Simulation summary

spinel Sc2MnS4 by r2SCAN meta-GGA -> ΔHf -1.90 eV/atom
Mg2Pb8TeS5Se4 [Amm2, no. 38] by r2SCAN meta-GGA -> ΔHf -0.75 eV/atom
PuMnNa2Se4 [P2/m, no. 10] by r2SCAN meta-GGA -> ΔHf -1.39 eV/atom
MgTiPtZn [F-43m] by DFT (PBEsol) -> ΔHf -0.58 eV/atom
InGa2Al3P6 [R3] by DFT-LDA -> ΔHf -0.46 eV/atom
In4BSb5 [Imm2] by rMS-RPBEl (remark: doubtful: it includes the strain energy of another functional's geometry) -> ΔHf 0.09 eV/atom
FrAlN4H8 [P4/n, no. 85] by r²SCAN+rVV10 -> ΔHf -0.59 eV/atom
Rb2H4AsPO8 [C2] by MACE-MPA-0 (machine-learned potential) -> ΔHf -1.77 eV/atom
Ge4SnSTe4 [R-3m, no. 166] by r²SCAN-L (remark: doubtful: it includes the strain energy of another functional's geometry) -> ΔHf -0.07 eV/atom
C6H6N2OS2 [P21, no. 4] by r²SCAN+rVV10 -> ΔHf -0.07 eV/atom
Ni4YP2 [R-3m, no. 166] by r2SCAN meta-GGA -> ΔHf -0.79 eV/atom
RhCo3Fe4 [P4/mmm, no. 123] by r2SCAN meta-GGA -> ΔHf -0.20 eV/atom
crednerite (MnCuO2) by r²SCAN+U -> ΔHf -1.50 eV/atom
Ti2Y2SiGe [Imma, no. 74] by HSE06 hybrid DFT -> ΔHf -0.76 eV/atom
CeRuS3 [Pnma] by r2SCAN meta-GGA -> ΔHf -1.44 eV/atom
Zn3Gd [Pnma, no. 62] by r2SCAN meta-GGA -> ΔHf -0.37 eV/atom